DFT results

NiRhCu3 in #9 by r²SCAN with spin–orbit coupling → m_orb(Ni) for M ∥ b 0.039 μ_B
CaMnF5 in C2/c by r²SCAN with spin–orbit coupling → orbital contribution to the Mn magnetic moment with spins oriented along the c axis -0.026 μ_B, m_orb(Mn) for M ∥ b -0.012 μ_B
RbEuIrH6 in #216 by r²SCAN with spin–orbit coupling → orbital contribution to the Eu magnetic moment with spins oriented along the a axis -0.018 μ_B, orbital contribution to the Ir magnetic moment with spins oriented along the a axis 0.004 μ_B
CoIr2 in P-3m1 by r²SCAN with spin–orbit coupling → orbital contribution to the Co magnetic moment with spins oriented along the c axis 0.091 μ_B
HfCo4As2 in #136 by r²SCAN with spin–orbit coupling → orbital contribution to the Co magnetic moment with spins oriented along the c axis 0.071 μ_B
MnFe2PtN in #123 by r²SCAN with spin–orbit coupling → orbital contribution to the Pt magnetic moment with spins oriented along the a axis 0.125 μ_B, orbital contribution to the N magnetic moment with spins oriented along the a axis 0.003 μ_B
V2Co3Si in #194 by r²SCAN with spin–orbit coupling → orbital contribution to the V magnetic moment with spins oriented along the c axis -0.012 μ_B, orbital contribution to the V magnetic moment with spins oriented along the a axis -0.010 μ_B, orbital contribution to the Co magnetic moment with spins oriented along the a axis 0.033 μ_B
Fe2Pd8As in C2/m by r²SCAN with spin–orbit coupling → orbital magnetic moment of iron with spins along [0.15 0 1] 0.050 μ_B
MoCrGaC in #187 by r²SCAN with spin–orbit coupling → orbital contribution to the Mo magnetic moment with spins oriented along the c axis -0.002 μ_B, orbital contribution to the Mo magnetic moment with spins oriented along the a axis 0.004 μ_B
Ta2CrB6 in #191 by r²SCAN with spin–orbit coupling → orbital contribution to the Ta magnetic moment with spins oriented along the c axis 0.002 μ_B, orbital contribution to the Ta magnetic moment with spins oriented along the a axis 0.003 μ_B
LaMnC in #129 by r²SCAN with spin–orbit coupling → orbital contribution to the La magnetic moment with spins oriented along the c axis -0.005 μ_B, orbital contribution to the La magnetic moment with spins oriented along the a axis -0.002 μ_B
spinel CuTi2S4 by r²SCAN with spin–orbit coupling → orbital contribution to the Ti magnetic moment with spins oriented along the a axis -0.004 μ_B